First-principles data

compound & method & remark & near-Fermi-level density of states (DOS, window half-width ≈ 0.2 eV) [states/eV per atom] & average Fermi velocity [10⁵ m/s] \\
\hline
L12 Pt₃Ti & OFR2 & doubtful & 0.407 & 2.565 \\